{"compound": "Sc5Ga", "space_group": "Cm, no. 8", "method": "r2SCAN meta-GGA", "electronic density of states at the Fermi level N(EF) [per eV per atom]": 0.58}
{"compound": "Pd3S8", "space_group": "R-3, no. 148", "method": "r2SCAN meta-GGA", "electronic density of states at the Fermi level N(EF) [per eV per atom]": 0.39}
{"compound": "TaIrZn2", "space_group": "Pmmn, no. 59", "method": "r2SCAN meta-GGA", "electronic density of states at the Fermi level N(EF) [per eV per atom]": 0.32}
{"compound": "Na4PaPu3S8", "space_group": "R-3m, no. 166", "method": "r2SCAN meta-GGA", "electronic density of states at the Fermi level N(EF) [per eV per atom]": 0.63}
{"compound": "Zr6FeCo5", "space_group": "Cmmm, no. 65", "method": "r2SCAN meta-GGA", "electronic density of states at the Fermi level N(EF) [per eV per atom]": 0.53}
{"compound": "YAu4Zn3", "space_group": "R-3m, no. 166", "method": "r2SCAN meta-GGA", "electronic density of states at the Fermi level N(EF) [per eV per atom]": 0.37}
{"compound": "Y2Pd9Sb3", "space_group": "C2/c, no. 15", "method": "r2SCAN meta-GGA", "electronic density of states at the Fermi level N(EF) [per eV per atom]": 0.38}
{"compound": "LaSc4Si4", "space_group": "P212121, no. 19", "method": "r2SCAN meta-GGA", "electronic density of states at the Fermi level N(EF) [per eV per atom]": 0.72}
{"compound": "Sm4Mg3Co2", "space_group": "P2/m, no. 10", "method": "r2SCAN meta-GGA", "electronic density of states at the Fermi level N(EF) [per eV per atom]": 0.76}
{"compound": "TaMo7", "space_group": "Cmmm, no. 65", "method": "r2SCAN meta-GGA", "electronic density of states at the Fermi level N(EF) [per eV per atom]": 0.48}
{"compound": "AgAu4Sn", "space_group": "C2/m, no. 12", "method": "r2SCAN meta-GGA", "electronic density of states at the Fermi level N(EF) [per eV per atom]": 0.25}
{"compound": "HfCr2Pt9", "space_group": "P4/mmm, no. 123", "method": "r2SCAN meta-GGA", "electronic density of states at the Fermi level N(EF) [per eV per atom]": 0.97}
{"compound": "Rb3Cu8Se6", "space_group": "C2/m, no. 12", "method": "r2SCAN meta-GGA", "electronic density of states at the Fermi level N(EF) [per eV per atom]": 0.32}
{"compound": "In2Mo15Se19", "space_group": "R-3c, no. 167", "method": "r2SCAN meta-GGA", "electronic density of states at the Fermi level N(EF) [per eV per atom]": 0.51}
{"compound": "Sr2Ir4AlSi3", "space_group": "P-4m2, no. 115", "method": "r2SCAN meta-GGA", "electronic density of states at the Fermi level N(EF) [per eV per atom]": 0.37}
{"compound": "Zr2Ru12P7", "space_group": "P-6, no. 174", "method": "r2SCAN meta-GGA", "electronic density of states at the Fermi level N(EF) [per eV per atom]": 0.13}